Calculated properties

SevenNet-l3i5 (machine-learned potential) gives Y5As in R-3m a unit cell volume (hexagonal axes) of 553.7 Å³ and a number of formula units Z of 3.
PBE+SOC predicts that Sb in P63/mmc has a unit cell volume (2 atoms) of 56.73 Å³.
r2SCAN+D3(BJ)-ATM predicts that ZrSHBr in R3m, rhombohedral has a unit cell volume (hexagonal axes, 12 atoms) of 217.6 Å³.
DFT (PBEsol) gives strontium gallium sulfide (SrGa₂S₄) in Fddd, orthorhombic a unit cell volume (224 atoms) of 5139 Å³.
PBE+D3(BJ) gives Li4H4SeSO10 in P1 a unit cell volume (20 atoms) of 211.7 Å³ and a volume per atom of 10.59 Å³.
r2SCAN+U gives MnF3 in P4/m a unit cell volume of 589.6 Å³ and a number of atoms in the cell of 40.
HSEsol gives intermetallic SrPtCuZn in R3m, rhombohedral a unit cell volume (hexagonal axes, 12 atoms) of 253.9 Å³ and a volume per atom of 21.16 Å³.
revPBE gives wurtzite AlAs a unit cell volume of 96.48 Å³, a number of atoms in the cell of 4 and a volume per atom of 24.12 Å³.
MACE-MPA-0 (machine-learned potential) predicts that Au₂ZnGeTe₄ in I4̄2m, tetragonal has a unit cell volume (16 atoms) of 500.8 Å³ and a volume per atom of 31.30 Å³.
DFT (PBEsol) gives Zr₃PdPt₂Zn₃In₃ in Imm2, orthorhombic a unit cell volume (24 atoms) of 419.8 Å³.
vdW-DF3-opt2 gives alpha-Co₂SiO₄ a unit cell volume (Z = 4) of 286.2 Å³ and a volume per atom of 10.22 Å³.
HSE06 hybrid DFT gives intermetallic CoFe₇ in Fm3̄m, cubic (remark: doubtful) a unit cell volume of 404.4 Å³ and a number of formula units Z of 4.